Ge₃₈Te₆₂ glass by r2SCAN with HSE06's shift (remark: a learned potential made the glass; this method failed a lab check: Tauc gap, between like materials) => calculated E_g (Tauc) 0.494 eV
Fe₅B₃ (I4/mcm) by DFT (PBEsol) => electron-phonon coupling strength in the minority spin channel 0.90, λ_tr (minority spin) 0.92
ScAu2In (Fm-3m) by r2SCAN meta-GGA => mean Bader basin volume V_Bader of Sc 10.9 Å3, mean Bader basin volume V_Bader of Au 24.0 Å3, mean Bader basin volume V_Bader of In 17.6 Å3
ScHf6N8 (Fm-3m) by r2SCAN meta-GGA => elastic constant C11 545 GPa, elastic constant C12 109 GPa, elastic constant C44 166 GPa